Computed values

Q: What does r²SCAN give for EuY₃(PO₄)₄ [No. 8]?
A: The nearest neighbours (P–O) is 1.54 Å, the nearest neighbours (Y–O) is 2.31 Å and the nearest neighbours (Eu–O) is 2.34 Å.

Q: What does r²SCAN give for Ca2LaRh9 [R-3m]?
A: The mean Bader basin volume (Ca) is 12.8 Å³, the mean Bader basin volume (La) is 19.6 Å³ and the mean Bader basin volume (Rh) is 18.3 Å³.

Task: estimate the r2SCAN+rVV10 result for Mg₂BiI [No. 122].
Answer: calculated band gap 1.41 eV

Q: What does r2SCAN+U give for Y₂Cr₂O₇ [No. 88]?
A: The magnetisation is 0.38 T.

Task: estimate the r2SCAN+rVV10 result for Sc₂TcCu [No. 225].
Answer: calculated band gap 0.00 eV

Task: estimate the r²SCAN result for Ti3Ga2Al [P4/mmm].
Answer: magnetic moment 0.00 μB/atom

Q: What does r²SCAN give for ordered Ba₀.₅Sr₀.₅CuSn₂ [No. 38]?
A: The interband ε2 (3 eV) is 14 and the interband ε2 (5 eV) is 6.4.

Q: What does r²SCAN give for Ca₆NiN₅ [No. 193]?
A: The nearest neighbours (Ni–N) is 1.79 Å and the nearest neighbours (Ca–N) is 2.40 Å.

Q: What does GGA-PBEsol give for the (010) surface plane of VHf₂NbC₄ [No. 12] (6.3 Å film)?
A: The surface energy is 3.40 J/m2.

Task: estimate the r²SCAN result for Ag₃Cu₂NiIn₂ [No. 160] (at 20 GPa).
Answer: change in volume -11.81 %

Task: estimate the r2SCAN+rVV10 result for ordered Na₀.₅Li₀.₅PbBr₃ [No. 146].
Answer: mean Bader charge (Na) 0.87 e, mean Bader charge (Li) 0.91 e, mean Bader charge (Pb) 1.22 e and mean Bader charge (Br) -0.70 e

Q: What does HSE12s give for Ta4SnC2As [P-6m2] (+1.6% biaxial strain in the (0001) plane)?
A: The density of states within about 0.2 eV of the Fermi level is 0.268 states/eV per atom, the energy relative to the unstrained cell is 7.045 meV/atom and the mean in-plane stress, positive in tension is 5.003 GPa.

Task: estimate the r2SCAN+U result for Y₂CoCrO₆ [No. 14].
Answer: formation energy -2.91 eV/atom

Q: What does r2SCAN+rVV10 give for (NH4)2ReI6 [P4/mnc]?
A: The field gradient Vzz (N) is -0.064 ×10²¹ V/m², the field gradient's asymmetry (N) is 0.28, the quadrupole coupling size (N) is 0.032 MHz, the highest NQR line (N) is 0.026 MHz, the field gradient Vzz (H) is 3.04 ×10²¹ V/m² and the field gradient's asymmetry (H) is 0.01.

Q: What does r²SCAN give for Sr₂CuZnO₂Se₂ [No. 156]?
A: The plasma frequency is 1.81 eV, the rms Fermi velocity is 2.84 ×10⁵ m/s, the resistivity times mean free path is 45.2 ×10⁻¹⁶ Ω m², the lowest plasma frequency is 0.12 eV, the highest plasma frequency is 2.21 eV and the resistivity times mean free path along best axis is 30.2 ×10⁻¹⁶ Ω m².

Q: What does r²SCAN give for Fe₃CoP₄ [No. 6]?
A: The states at the Fermi level per eV per atom of its element (Fe 3d) is 0.29, the states at the Fermi level per eV per atom of its element (Co 3d) is 0.29 and the states at the Fermi level per eV per atom of its element (P 3p) is 0.064.